Simulation summary

| Compound | Symmetry | Theory | Result |
|---|---|---|---|
| La2Pd2Pb | P4/mbm | DFT-PBE | cell volume V (10 atoms) 256.9 Å³ |
| InGaAlB2Sb5 | Cm | DFT-r2SCAN | cell volume V 507.8 Å³; number of formula units Z 2; volume per atom 25.39 Å³ |
| Y4N | C2/c | DFT-r2SCAN | cell volume V 572.1 Å³; number of formula units Z 4 |
| δ-AuSn | P6_3/mmc | PET-OMAD-S (machine-learned potential) | cell volume V 89.96 Å³; number of atoms in the cell 4; volume per atom 22.49 Å³ |
| Tl5BiSe4 | C2/m | DFT-r2SCAN | cell volume V (Z = 2) 643.4 Å³ |
| CsAg2TlCl4 | P2/m | r2SCAN+D4 | cell volume V (8 atoms) 220.2 Å³; volume per atom 27.52 Å³ |
| GaAl2AsSb2 | P3m1 | DFT-PBE | cell volume V (Z = 1) 167.1 Å³ |
| SrSn4Se5 | Immm | PET-MAD-S 1.6 (machine-learned potential) | cell volume V (20 atoms) 563.9 Å³ |
| Y3SbO7 | P2_1/c | r2SCAN+rVV10 | cell volume V (Z = 4) 582.1 Å³ |
| TaNb3Mo2C3 | P3m1 | PET-OMat-S (machine-learned potential) | cell volume V 122.9 Å³; number of atoms in the cell 9 |
| Fe5CoSe6 | P-3m1 | DFT-PBE | cell volume V (12 atoms) 190.8 Å³ |
| C2H6Te6 | P2_1/c | r2SCAN+D3(BJ)-ATM | cell volume V (28 atoms) 608.0 Å³ |